First-principles data

At the DFT (r2SCAN) level, Ni₁₄PtCu [Amm2] shows an energy above hull of 39 meV/atom, a cohesive energy of 4.66 eV/atom, a states at Fermi level of 1.07 per eV per atom, an unenhanced Sommerfeld coefficient of 40.5 mJ/(mol K²), a density of 10.21 g/cm³ and a formation energy with spin-orbit coupling of 0.011 eV/atom.
At the PBEsol, harmonic level, Nd₂Co₃Al₉ [Cmcm] shows a ratio of the lowest phonon gap's upper edge to its lower (1 if there is no gap) by PBEsol of 1, a zero-point energy by PBEsol of 43.2 meV per atom and a vibrational entropy at 298 K by PBEsol of 357 J/(mol K).
At the PBEsol+DMFT level, SrIrCoB2 [I-4m2] shows an electronic heat capacity coefficient γ of 2.645 mJ/(mol K²).
At the PBEsol+DMFT level, FeTlAl [I4mm] (with the lattice vectors of FeGeAl) shows an electronic heat capacity coefficient γ of 5.334 mJ/(mol K²).